First-principles data

We ran PBEsol on NbAs [I41md] and found that its unit cell volume (8 atoms) is 137.0 Å³.

We ran PET-OMat-S (machine-learned potential) on YSc2InN4 [P2/m] and found that its unit cell volume (Z = 1) is 101.7 Å³.

We ran r²SCAN+rVV10 on triclinic Mg2V2O7 and found that its cell volume V is 262.0 Å³ and its number of formula units Z is 2.

When trigonal TiTa2C3 [P-3m1, trigonal] is calculated with r2SCAN, the volume of the conventional unit cell (6 atoms) is 64.80 Å³ and the volume per atom is 10.80 Å³.

We ran r2SCAN on tetragonal Sr2CuGaO3S [P4/nmm, tetragonal] and found that its volume of the conventional unit cell is 234.4 Å³ and its number of formula units Z is 2.

We ran r2SCAN on CrB-type ZrNi and found that its conventional cell volume (8 atoms) is 132.3 Å³.

We ran SevenNet-0 (machine-learned potential) on Ca2CoVO6 [P4/mmm] and found that its unit cell volume is 110.0 Å³, its number of formula units Z is 1 and its volume per atom is 11.00 Å³.

When tetragonal Pd12GeBi3 [P4/mmm, tetragonal] is calculated with r2SCAN, the unit-cell volume is 266.4 Å³ and the number of formula units Z is 1.

We ran PBEsol on monoclinic KPbCoH6 [Cm, monoclinic] and found that its unit cell volume is 209.8 Å³ and its number of formula units Z is 2.

We ran r2SCAN on trigonal ZnScO2 [P3m1, trigonal] and found that its cell volume (80 atoms) is 996.8 Å³.

When tetragonal GaAl2P3 [I-4m2, tetragonal] is calculated with PBE, the unit cell volume is 250.3 Å³, the number of atoms in the cell is 12 and the volume per atom is 20.86 Å³.

We ran r²SCAN+rVV10 on rock-salt NbC [Fm-3m] and found that its unit cell volume (Z = 4) is 91.23 Å³.

We ran rev-vdW-DF2 on monoclinic ZrMoS4 [P2/m, monoclinic] and found that its unit cell volume is 116.1 Å³ and its number of atoms in the cell is 6.

When trigonal Sr3Ga4O6S3 [P312, trigonal] is calculated with r²SCANh, the volume of the unit cell (Z = 1) is 297.4 Å³ and the volume per atom is 18.59 Å³.

When triclinic BaMo2O7 [P-1, triclinic] is calculated with r2SCAN, the cell volume V is 598.4 Å³, the number of atoms in the cell is 40 and the volume per atom is 14.96 Å³.

When triclinic PdS6Br2 [P-1, triclinic] is calculated with rev-vdW-DF2, the cell volume (9 atoms) is 210.8 Å³.